Calculated properties

- Rb2ErInBr6 (space group P21/c): r²SCAN+rVV10 absolute value of eQV_zz/h at the indium nucleus 31.2 MHz, highest In NQR frequency 5.07 MHz
- C12H9ClFNO3 (space group P-1): r²SCAN+rVV10 absolute value of eQV_zz/h at the chlorine nucleus 72.5 MHz, highest Cl NQR frequency 36.4 MHz, fluorine electric field gradient (Vzz) 27.8 ×10²¹ V/m², electric field gradient asymmetry η at the fluorine nucleus 0.19
- La₃In₅O₁₂ (space group Ia3̄d): r2SCAN absolute value of eQV_zz/h at the oxygen nucleus 3.54 MHz, highest O NQR frequency 0.983 MHz
- RbCuMn₂Cl₈ (space group P3̄): r²SCAN+U+rVV10 absolute value of eQV_zz/h at the copper nucleus 2.32 MHz, highest Cu NQR frequency 1.16 MHz, manganese electric field gradient (Vzz) -1.21 ×10²¹ V/m², electric field gradient asymmetry η at the manganese nucleus 0.00, absolute value of eQV_zz/h at the manganese nucleus 9.62 MHz, highest Mn NQR frequency 2.89 MHz